Calculated properties

r2SCAN+rVV10 predicts that DyGeI2Tm [R3m] has a nearest neighbours (Tm–Ge) of 2.84 Å, a nearest neighbours (Dy–Ge) of 2.87 Å, a nearest neighbours (Tm–I) of 3.11 Å and a nearest neighbours (Dy–I) of 3.14 Å.